tetragonal ScMgAu2 (P4/mmm) | AM05 | min. optical phonon freq. at Γ (imag. as negative): 71.16 1/cm
tetragonal MgHgSn2P4 (I-4), uniaxially strained by +1.6% along [001] | DFT (PBEsol) | min. optical phonon freq. at Γ (imag. as negative): 50.60 1/cm
BeZn2S3 (Imm2) | r2SCAN meta-GGA | min. optical phonon freq. at Γ (imag. as negative): 94.49 1/cm | ε∞ (isotropic average): 5.291 | long-wavelength index of refraction (isotropic average): 2.300
tetragonal NbFeNiSi2 (I-4m2) | optPBE-vdW | min. optical phonon freq. at Γ (imag. as negative): 134.3 1/cm
trigonal Ga2AlAs3 (P3m1), biaxially strained by +3.6% in the (0001) plane | r2SCAN meta-GGA | min. optical phonon freq. at Γ (imag. as negative): 40.77 1/cm
monoclinic TeBr3 (Cm) | optB88-vdW | min. optical phonon freq. at Γ (imag. as negative): 32.84 1/cm
tetragonal In4PBi2Sb (P-4m2) | PET-OMAD-S (machine-learned potential) | min. optical phonon freq. at Γ (imag. as negative): 27.54 1/cm
tetragonal Sr2Ca2Ru4SiGe3 (I4mm) | r2SCAN meta-GGA | min. optical phonon freq. at Γ (imag. as negative): 102.0 1/cm
tetragonal Ga4AsBi3 (I-42m), using the Ga4AsSb3 cell parameters | r2SCAN meta-GGA | min. optical phonon freq. at Γ (imag. as negative): 33.08 1/cm
orthorhombic Cd2ZnTe3 (Cmc2_1) | DFT (PBEsol) | min. optical phonon freq. at Γ (imag. as negative): 26.30 1/cm
SnGe5Pb2 (R3m) | DFT (PBEsol) | min. optical phonon freq. at Γ (imag. as negative): 15.25 1/cm
orthorhombic La2Cd4Zn2GaSn (C222) | DFT (PBEsol) | min. optical phonon freq. at Γ (imag. as negative): -28.40 1/cm
B2 CoAl (Pm-3m), applied [001]–[110] shear of +1.5% | PET-OMat-S (machine-learned potential) | min. optical phonon freq. at Γ (imag. as negative): 315.4 1/cm
tetragonal HfTiSi (P4/nmm), uniaxially strained by +1.6% along [110] | DFT (PBEsol) | min. optical phonon freq. at Γ (imag. as negative): 103.8 1/cm
Hf2W3VC6 (P3m1) | PET-OMAD-S (machine-learned potential) | min. optical phonon freq. at Γ (imag. as negative): 65.57 1/cm
cubic ordered Sn0.375Ge0.625 (P-43m) | r2SCAN meta-GGA | min. optical phonon freq. at Γ (imag. as negative): 58.44 1/cm
cubic MgHfPtZn (F-43m), 5 GPa | HSE06 hybrid DFT | min. optical phonon freq. at Γ (imag. as negative): 103.3 1/cm
CaZr2TeO8 (Cmmm), +3% biaxial strain in the (001) plane, other dimensions held | r2SCAN meta-GGA | min. optical phonon freq. at Γ (imag. as negative): 86.91 1/cm
delafossite YCuO2 (R-3m), uniaxial ε_[11-20] = +2%, ε⊥ = 0 | r2SCAN meta-GGA | min. optical phonon freq. at Γ (imag. as negative): 125.3 1/cm | ε∞ (isotropic average): 4.598 | long-wavelength index of refraction (isotropic average): 2.144
trigonal B3PAsSb (P3m1), biaxially strained by -2.25% in the (0001) plane | DFT (PBEsol) | min. optical phonon freq. at Γ (imag. as negative): 101.9 1/cm | directionally averaged lattice thermal conductivity κL at 300 K: 235.9 W m-1 K-1 | κL perpendicular to c at 300 K: 293.0 W m-1 K-1 | c-axis lattice thermal conductivity at 300 K: 121.7 W m-1 K-1 | isotopically pure lattice thermal conductivity κ_pure at 300 K, averaged over x, y and z: 279.0 W m-1 K-1
monoclinic Br (P2_1/c) | HSE06+D3(BJ) | min. optical phonon freq. at Γ (imag. as negative): 25.23 1/cm
chalcopyrite CdSnAs2 | r2SCAN meta-GGA | min. optical phonon freq. at Γ (imag. as negative): 44.46 1/cm
orthorhombic In2AlP3 (C222_1) | DFT (PBEsol) | min. optical phonon freq. at Γ (imag. as negative): 63.68 1/cm | directionally averaged lattice thermal conductivity κL at 300 K: 25.75 W m-1 K-1 | isotopically pure lattice thermal conductivity κ_pure at 300 K, averaged over x, y and z: 25.82 W m-1 K-1
InGaSTe (P-3m1), -0.5% biaxial strain in the (0001) plane | BEEF-vdW | min. optical phonon freq. at Γ (imag. as negative): 17.08 1/cm